Calculated properties

- Mg2HgSTe2 (Imm2): MS2 unit-cell volume 363.1 Å³, number of atoms in the cell 12
- RhGe15Te8Se8 (P1): r²SCAN unit-cell volume (32 atoms) 813.1 Å³, volume per atom 25.41 Å³
- W3Ta (P42/mmc): EAM (force field) unit-cell volume 136.5 Å³, number of atoms in the cell 8
- Cu2Au6In (Immm): GGA-PBEsol unit-cell volume (18 atoms) 292.8 Å³
- MgTiRhAl (F-43m): LDA unit-cell volume 231.6 Å³, number of formula units Z 4
- CoNi2Al2 (Imm2): GGA-PBE unit-cell volume (10 atoms) 120.6 Å³
- Nb2TiMo2 (I4/mmm): GGA-PBEsol unit-cell volume (Z = 2) 162.7 Å³, volume per atom 16.27 Å³
- MgAl2SiN4 (Pc): r²SCAN unit-cell volume 167.8 Å³, number of atoms in the cell 16
- Cu2ZnO2 (P3121): r²SCAN unit-cell volume 181.6 Å³, number of formula units Z 3, volume per atom 12.11 Å³
- TiMo3 (P4/mmm): LDA unit-cell volume (Z = 1) 59.82 Å³
- Ru3Ga2B2 (Cmmm): GGA-PBEsol unit-cell volume (14 atoms) 157.0 Å³
- CoSi2O5 (Cccm): r²SCAN+U unit-cell volume (Z = 4) 467.8 Å³
- SnSSe (P-3m1): PBE+D3(BJ) unit-cell volume (6 atoms) 138.1 Å³
- CoH (Fm-3m): GGA-PBE unit-cell volume (Z = 4) 50.65 Å³, volume per atom 6.331 Å³
- HfP2O7 (Pa-3): r²SCAN unit-cell volume (40 atoms) 598.4 Å³
- YPt2Ge2 (P4/nmm): CHGNet 0.3.0 (machine-learned potential) unit-cell volume 188.7 Å³, number of formula units Z 2